Simulation summary

crystal	space group	method	γ [mJ/(mol K²)]
Ta4RuCo7	P2/m	PBEsol+DMFT	60.01